Computed values

Ba6PtAu [P-31c] by r²SCAN => elastic constant (C11) 23.9 GPa, elastic constant (C12) 8.0 GPa, elastic constant (C13) 7.5 GPa, elastic constant (C33) 28.7 GPa, elastic constant (C44) 6.7 GPa, elastic constant (C15) -0.9 GPa
Nb6O [C2/m] by r²SCAN => elastic constant (C46) 14.1 GPa
Ca3Mg2Zn2 [C2/m] by r²SCAN => elastic constant (C46) -1.9 GPa
LiPt7 [Fm-3m] by r²SCAN => elastic constant (C11) 326 GPa, elastic constant (C12) 200 GPa, elastic constant (C44) 100 GPa
Mg3Fe2O5 [P-1] by r²SCAN+U => elastic constant (C24) 2.6 GPa, elastic constant (C25) 1.9 GPa, elastic constant (C26) -4.0 GPa, elastic constant (C34) 14.0 GPa, elastic constant (C35) 12.4 GPa, elastic constant (C36) 1.6 GPa
Mg8In2Ga [C2/m] by r²SCAN => elastic constant (C46) -0.4 GPa
Ca2Ir4ZnSi3 [P-4m2] by r²SCAN => elastic constant (C11) 243 GPa, elastic constant (C12) 111 GPa, elastic constant (C13) 129 GPa, elastic constant (C33) 233 GPa, elastic constant (C44) 51.5 GPa, elastic constant (C66) 79.0 GPa
V2Te3 [P-1] by r²SCAN => elastic constant (C11) 89.0 GPa, elastic constant (C12) 29.0 GPa, elastic constant (C13) 24.0 GPa, elastic constant (C22) 89.7 GPa, elastic constant (C23) 30.7 GPa, elastic constant (C33) 108 GPa
Fe2SeS3 [Pm] by r²SCAN => elastic constant (C11) 294 GPa, elastic constant (C12) 95.2 GPa, elastic constant (C13) 38.2 GPa, elastic constant (C22) 291 GPa, elastic constant (C23) 39.9 GPa, elastic constant (C33) 379 GPa
In4Bi3 [R-3] by r²SCAN+rVV10 => elastic constant (C11) 59.0 GPa, elastic constant (C12) 45.3 GPa, elastic constant (C13) 38.9 GPa, elastic constant (C33) 40.0 GPa, elastic constant (C44) 14.1 GPa, elastic constant (C14) -2.4 GPa
Y3RhPt2ZnIn2 [Amm2] by r²SCAN => elastic constant (C44) 31.7 GPa, elastic constant (C55) 54.1 GPa, elastic constant (C66) 40.1 GPa
Co2Al2Si [P-3m1] by r²SCAN => elastic constant (C11) 312 GPa, elastic constant (C12) 137 GPa, elastic constant (C13) 90.3 GPa, elastic constant (C33) 322 GPa, elastic constant (C44) 119 GPa, elastic constant (C14) -10.8 GPa
SrPt2Ga2 [P4/nmm] by r²SCAN (remark: elastically unstable) => elastic constant (C11) 138 GPa, elastic constant (C12) 67.8 GPa, elastic constant (C13) 102 GPa, elastic constant (C33) 135 GPa, elastic constant (C44) 35.6 GPa, elastic constant (C66) -6.7 GPa
Ru2Si [Pnma] by r²SCAN => elastic constant (C11) 380 GPa, elastic constant (C12) 198 GPa, elastic constant (C13) 200 GPa, elastic constant (C22) 444 GPa, elastic constant (C23) 235 GPa, elastic constant (C33) 454 GPa
Y6AlTe5 [C2/m] by r²SCAN+rVV10 => elastic constant (C46) 19.7 GPa
langbeinite-type Cs2Ca2Be3F12 by r²SCAN => elastic constant (C11) 57.5 GPa, elastic constant (C12) 15.5 GPa, elastic constant (C44) 17.8 GPa
CuMgP2O7 [P-1] by r²SCAN => elastic constant (C11) 187 GPa, elastic constant (C12) 95.0 GPa, elastic constant (C13) 94.5 GPa, elastic constant (C22) 289 GPa, elastic constant (C23) 67.1 GPa, elastic constant (C33) 170 GPa
Mg3RhIn [Cmcm] by r²SCAN => elastic constant (C44) 22.9 GPa, elastic constant (C55) 55.3 GPa, elastic constant (C66) 29.8 GPa
CuMn2V3(PO4)6 [P1] by r²SCAN+U => elastic constant (C44) 54.4 GPa, elastic constant (C55) 52.9 GPa, elastic constant (C66) 56.1 GPa, elastic constant (C14) -7.2 GPa, elastic constant (C15) -9.8 GPa, elastic constant (C16) -6.3 GPa
BaMgGaGe2 [I-4m2] by r²SCAN => elastic constant (C11) 90.4 GPa, elastic constant (C12) 25.8 GPa, elastic constant (C13) 39.7 GPa, elastic constant (C33) 52.3 GPa, elastic constant (C44) 25.0 GPa, elastic constant (C66) 34.3 GPa
La6P3TeS2 [C2/m] by r²SCAN+rVV10 => elastic constant (C46) -10.6 GPa
Sr3Al2P4 [C2/c] by r²SCAN => elastic constant (C44) 31.7 GPa, elastic constant (C55) 29.4 GPa, elastic constant (C66) 37.5 GPa, elastic constant (C15) -7.5 GPa, elastic constant (C25) 0.1 GPa, elastic constant (C35) 13.2 GPa
CaMgPb [Pnma] by r²SCAN => elastic constant (C44) 35.6 GPa, elastic constant (C55) 30.7 GPa, elastic constant (C66) 30.6 GPa
Na3Cu2SbO6 [C2/m] by r²SCAN => elastic constant (C44) 54.2 GPa, elastic constant (C55) 52.3 GPa, elastic constant (C66) 63.5 GPa, elastic constant (C15) 27.6 GPa, elastic constant (C25) 9.1 GPa, elastic constant (C35) 17.1 GPa